DFT results

DFT (PBEsol) run on Al2STe2 (Imm2) finished: cell volume V (10 atoms) = 284.7 Å³
DFT (PBE) run on HfN (hafnium(III) nitride) (#194) finished: unit cell volume = 47.13 Å³, number of formula units Z = 2
DFT (PBEsol) run on Os4Hg3Si3 (#12) finished: volume of the conventional unit cell (Z = 2) = 340.9 Å³, volume per atom = 17.04 Å³
DFT (r2SCAN) run on Rb4SrNp3O12 (#229) finished: cell volume V (40 atoms) = 660.8 Å³
PET-MAD-S 1.6 (machine-learned potential) run on Mg2Cd2ZnSe5 (I-4m2) finished: volume of the conventional unit cell = 530.4 Å³, number of atoms in the cell = 20
MACE-MPA-0 (machine-learned potential) run on LiSnPbCl5 (#1) finished: volume of the unit cell (Z = 1) = 245.1 Å³
DFT (PBEsol) run on B2 ScRu (#221) finished: cell volume V (2 atoms) = 31.83 Å³
DFT (r2SCAN) run on Pa2Se (#129) finished: unit-cell volume = 149.0 Å³, number of atoms in the cell = 6
PBE+U run on Na2CrV2O8 (#32) finished: unit cell volume (Z = 2) = 424.1 Å³
r2SCAN+rVV10 run on Tl2PbHfS4 (C2/c) finished: volume of the unit cell = 807.4 Å³, number of atoms in the cell = 32
DFT (r2SCAN) run on Cu2InAlO4 (#10) finished: unit cell volume (8 atoms) = 94.19 Å³
DFT (r2SCAN) run on KLaTi2O6 (#123) finished: volume of the conventional unit cell (10 atoms) = 119.2 Å³